{"compound": "H7 Li1 Mg2 Ru1", "space_group": "P63/mmc, hexagonal", "system": "H_i", "method": "HSE06", "(+1/−1) defect level above the top of the valence band [eV]": 3.04, "(+1/−1) defect level below the bottom of the conduction band [eV]": 1.50}
{"compound": "Co1 Ti3 Zn2", "space_group": "P4/mmm, tetragonal", "method": "r2SCAN", "DOS at the Fermi level [per eV per atom]": 0.50}
{"compound": "C10H6N2O4", "space_group": "P-1, triclinic", "system": "V_H, site 2i at 0.07 0.11 0.45", "method": "r2SCAN+rVV10 with HSE06 band edges", "(+1/0) defect level above the top of the valence band [eV]": 0.75, "(+1/0) defect level below the bottom of the conduction band [eV]": 2.09, "(0/−1) defect level above the top of the valence band [eV]": 2.42, "(0/−1) defect level below the bottom of the conduction band [eV]": 0.42}
{"compound": "amorphous Mg0.9La0.1O0.64N0.27 on Si", "method": "r2SCAN", "remark": "a learned potential made the glass; this method failed its lab check", "dielectric film density [g/cc]": 3.330, "ε_inf (insulator)": 3.867}
{"compound": "ordered Hf0.75Zr0.25O2", "space_group": "P-1, triclinic", "system": "holes", "method": "r2SCAN + spin-orbit coupling", "Seebeck coefficient α for a doping density of 1e+18/cm³ at room temperature [μV/K]": 683, "Seebeck coefficient α for a doping density of 1e+19/cm³ at room temperature [μV/K]": 486, "Seebeck coefficient α for a doping density of 1e+20/cm³ at room temperature [μV/K]": 291, "Seebeck coefficient α for a doping density of 1e+21/cm³ at room temperature [μV/K]": 113}
{"compound": "cubic caesium lead chloride", "method": "r2SCAN+rVV10", "E_above_hull [meV/atom]": 27, "cohesive energy per atom [eV atom⁻¹]": 3.37, "theoretical density [g/cc]": 4.16, "formation enthalpy with spin-orbit coupling [eV atom⁻¹]": -1.749, "measured": "density 4.168 g/cm³ (cubic perovskite, 323 K, X-ray density)"}
{"compound": "Al2 Ir2 La1", "space_group": "I4/mmm, tetragonal", "method": "r2SCAN", "E_form [eV atom⁻¹]": -0.91}
{"compound": "Ta5Ge3", "space_group": "P63/mcm", "method": "r2SCAN", "theoretical density [g/cc]": 14}
{"compound": "Rh3 Sm1", "space_group": "P63/mmc, hexagonal", "method": "r2SCAN", "remark": "4f levels left out", "calculated band gap [eV]": 0.00}
{"compound": "P5 Sc4 Zr1", "space_group": "Immm, orthorhombic", "system": "(105) facet", "method": "r2SCAN", "WF [eV]": 4.05}
{"compound": "In1 La4 Ni1", "space_group": "C2/c, monoclinic", "method": "r2SCAN", "C_abs/V of a small sphere in water (400–700 nm) [μm²/μm³]": 18, "C_abs/V of a small sphere in water (700–1350 nm) [μm²/μm³]": 4.4}
{"compound": "Au1 Mn4 Pd15", "space_group": "P4/mmm, tetragonal", "method": "r2SCAN", "average Bader volume per Mn atom [Å³]": 10.8, "average Bader volume per Pd atom [Å³]": 16.0, "average Bader volume per Au atom [Å³]": 17.2}